DFT results

crystal, symmetry, functional, result
Ca2InAlS5, #36, r²SCAN with spin–orbit coupling, spin splitting of the valence band 5 meV; CB spin splitting 1 meV
Rb4Bi2O5, Cm, r²SCAN with spin–orbit coupling, spin splitting of the valence band 7 meV; spin-splitting coefficient α_VB 0.09 eV Å; CB spin splitting 120 meV; conduction-band spin-splitting coefficient α 0.55 eV Å
C13H16ClNOS, #2, r²SCAN with spin–orbit coupling, spin splitting of the valence band 0.00 meV; spin-splitting coefficient α_VB 0.00 eV Å; CB spin splitting 0.00 meV; conduction-band spin-splitting coefficient α 0.00 eV Å
stannite Cu2ZnSnS4, -, r²SCAN with spin–orbit coupling, spin splitting of the valence band 0.00 meV; spin-splitting coefficient α_VB 0.08 eV Å; CB spin splitting 2 meV; conduction-band spin-splitting coefficient α 0.26 eV Å
orthorhombic ZnTa2O6, -, r²SCAN with spin–orbit coupling, spin splitting of the valence band 0.00 meV; spin-splitting coefficient α_VB 0.00 eV Å; CB spin splitting 0.00 meV; conduction-band spin-splitting coefficient α 0.00 eV Å
C18H10BF2N3, P-1, r²SCAN with spin–orbit coupling, spin splitting of the valence band 0.00 meV; spin-splitting coefficient α_VB 0.00 eV Å; CB spin splitting 0.00 meV; conduction-band spin-splitting coefficient α 0.00 eV Å
CaAs2S4, #1, r²SCAN with spin–orbit coupling, spin splitting of the valence band 23 meV; CB spin splitting 19 meV
NiN2S2, #12, r²SCAN with spin–orbit coupling, spin splitting of the valence band 0.00 meV; spin-splitting coefficient α_VB 0.00 eV Å; CB spin splitting 0.00 meV; conduction-band spin-splitting coefficient α 0.00 eV Å
CsNaZrS3, #63, r²SCAN with spin–orbit coupling, spin splitting of the valence band 0.00 meV; spin-splitting coefficient α_VB 0.00 eV Å; CB spin splitting 0.00 meV; conduction-band spin-splitting coefficient α 0.00 eV Å
GaPO3Se, #1, r²SCAN with spin–orbit coupling, spin splitting of the valence band 10 meV; spin-splitting coefficient α_VB 0.12 eV Å; CB spin splitting 0.00 meV; conduction-band spin-splitting coefficient α 0.15 eV Å
Ag2HgGeS4, #121, r²SCAN with spin–orbit coupling, spin splitting of the valence band 0.00 meV; spin-splitting coefficient α_VB 0.12 eV Å; CB spin splitting 0.00 meV; conduction-band spin-splitting coefficient α 0.08 eV Å
Sr7O(BO3)4, #15, r²SCAN with spin–orbit coupling, spin splitting of the valence band 0.00 meV; spin-splitting coefficient α_VB 0.00 eV Å; CB spin splitting 0.00 meV; conduction-band spin-splitting coefficient α 0.00 eV Å
Zn7V3O12(SO4)(OH)3, #186, r²SCAN with spin–orbit coupling, spin splitting of the valence band 0.00 meV; CB spin splitting 0.00 meV
Pb5TeO8, P21/c, r²SCAN with spin–orbit coupling, spin splitting of the valence band 0.00 meV; spin-splitting coefficient α_VB 0.00 eV Å; CB spin splitting 0.00 meV; conduction-band spin-splitting coefficient α 0.00 eV Å
Ag3Sn2Ge3P6, I-43m, r²SCAN with spin–orbit coupling, spin splitting of the valence band 3 meV; CB spin splitting 0.00 meV
SrZn(CN2)2, Cmcm, r²SCAN with spin–orbit coupling, spin splitting of the valence band 0.00 meV; spin-splitting coefficient α_VB 0.00 eV Å; CB spin splitting 0.00 meV; conduction-band spin-splitting coefficient α 0.00 eV Å
LiTaOsSn, #216, r²SCAN with spin–orbit coupling, spin splitting of the valence band 0.00 meV; spin-splitting coefficient α_VB 0.14 eV Å; CB spin splitting 7 meV; conduction-band spin-splitting coefficient α 0.25 eV Å
ScNb3Se6, #193, r²SCAN with spin–orbit coupling, spin splitting of the valence band 0.00 meV; spin-splitting coefficient α_VB 0.00 eV Å; CB spin splitting 0.00 meV; conduction-band spin-splitting coefficient α 0.00 eV Å
CsHgAsO4, #2, r²SCAN with spin–orbit coupling, spin splitting of the valence band 0.00 meV; spin-splitting coefficient α_VB 0.00 eV Å; CB spin splitting 0.00 meV; conduction-band spin-splitting coefficient α 0.00 eV Å
CsRbUO4, #107, r²SCAN with spin–orbit coupling, spin splitting of the valence band 0.00 meV; spin-splitting coefficient α_VB 0.07 eV Å; CB spin splitting 0.00 meV
AuGaO2, #194, r²SCAN with spin–orbit coupling, spin splitting of the valence band 0.00 meV; spin-splitting coefficient α_VB 0.00 eV Å; CB spin splitting 0.00 meV; conduction-band spin-splitting coefficient α 0.00 eV Å
hilgardite (Ca2B5O9Cl·H2O), #9, r²SCAN with spin–orbit coupling, spin splitting of the valence band 0.00 meV; CB spin splitting 0.00 meV
TlPbSeI, #160, r²SCAN with spin–orbit coupling, spin splitting of the valence band 46 meV; spin-splitting coefficient α_VB 0.89 eV Å; CB spin splitting 390 meV; conduction-band spin-splitting coefficient α 2.4 eV Å
W2MoTe6, #156, r²SCAN with spin–orbit coupling, spin splitting of the valence band 17 meV; CB spin splitting 36 meV